DFT results

With HSE06, we obtain for GaBeCuSe3 (Cc) a magnetic moment of 0.00 μB/formula unit.

Calculations on IrCrO4 (I41md) with r2SCAN (remark: the magnetic order is undecided) yield a total spin moment of 1.12 μB per formula unit.

Calculations on NaSr2Cd (Fm-3m) with r2SCAN yield a magnetic moment of 0.00 μB per formula unit.

With PBEsol, we obtain for Sc3Cu4Si4 (Immm) a net magnetisation per formula unit of 0.00 μB.

Calculations on MgSn7(SCN)8F8 (Cm) with HSE06+D3 yield a magnetic moment of 0.00 μB/formula unit.

Calculations on In2La5 (Ibam) with r2SCAN+rVV10 (remark: the magnetic order is undecided) yield a total magnetic moment of 0.27 μB per formula unit.

With HSE06, we obtain for neptunium diantimonide (P4/nmm) (remark: not the ground state) a total magnetic moment of 3.19 μB/formula unit.

Calculations on FeLi2F4 (I4/mmm) with r2SCAN+U (remark: the magnetic order is undecided) yield a magnetic moment of 0.00 μB/formula unit.

With r2SCAN, we obtain for Sr2Ag(BO3)2 (C2/m) a net magnetic moment of 0.00 μB per formula unit.

Calculations on V2LiO5 (Cmc21) with r2SCAN+U+rVV10 (remark: the magnetic order is undecided) yield a net magnetisation per formula unit of 1.00 μB.

With r2SCAN, we obtain for CdIn2S4 (Fd-3m) a net moment per formula unit of 0.00 μB.

With TPSS, we obtain for CsCl-type AuTi (remark: another spin order may be lower) a total magnetic moment per formula unit of 1.00 μB.

Calculations on Pt2CoFe (P4/mmm) with optB88-vdW yield a magnetic moment of 5.38 μB per formula unit.

With r2SCAN, we obtain for PuSrNa2O4 (P2/m) a total spin moment of 0.00 μB/formula unit.

Calculations on ZrSrN2 (I41/amd) with r2SCAN yield a total spin moment per formula unit of 0.00 μB.

Calculations on Al2Co3Fe (P4/mmm) with r2SCAN yield a total magnetic moment of 5.16 μB per formula unit.

Calculations on GdCo5 (P6/mmm) with PBE yield a total magnetic moment per formula unit of 14.02 μB.

With PBEsol+SOC, we obtain for CaEuFe4Si4 (Cmmm) (remark: another spin order may be lower) a magnetic moment of 8.33 μB/formula unit.

With LDA, we obtain for Co3Ti (Fm-3m) a net magnetisation per formula unit of 2.77 μB.

Calculations on MgAgB (P-3m1) with r2SCAN yield a magnetic moment per formula unit of 0.00 μB.

Calculations on Ca4OI6 (P63mc) with r2SCAN yield a net magnetisation per formula unit of 0.00 μB.

Calculations on Ga3PtPd4Ce2 (P-4m2) with PBEsol (remark: another spin order may be lower) yield a net magnetisation per formula unit of 1.00 μB.

Calculations on CoNi2Al3Si4 (I4/mmm) with r2SCAN yield a net moment per formula unit of 0.00 μB.

With r2SCAN+rVV10, we obtain for Sn3BaI8 (R-3m) a total magnetic moment of 0.00 μB per formula unit.